Cu$_{2}$HgIn$_{2}$S$_{5}$ (space group Cm) by r2SCAN+SOC (remark: The undoped crystal's own electrons and holes change the coefficient by 10 μV/K or more up to 10¹⁹ per cm³ at 300 K, up to 10²⁰ at 600 K and up to 10²⁰ at 900 K, and the second set's often at heavier doping and lower temperature too. Those values, of which some even have their sign reversed, hang on the gap, and on giving electrons and holes the same relaxation time. r2SCAN can close a real gap) → thermopower S (undoped, T = 300 K) -41 uV/K, thermopower S (undoped, T = 600 K) -54 uV/K, thermopower S (undoped, T = 900 K) -62 uV/K